- TaV2Ni6Zn3 [Cmmm]: WC (remark: doubtful: it includes the strain energy of another functional's geometry) mixing energy relative to VNi2Zn and TaNi2Zn in the P4/mmm structure -7.787 meV/atom